lacunar spinel GaV4S8(001) surface [F-43m, #216], 4.8 Å film / r²SCAN / largest local magnetic moment (spin contribution) 1.285 μ_B
CdHg2F4 [R-3m, #166] / GGA-PBE / ρ 7.54 g/cm³ / energy relative to competing phases 36 meV per atom / cohesive energy 2.40 eV per atom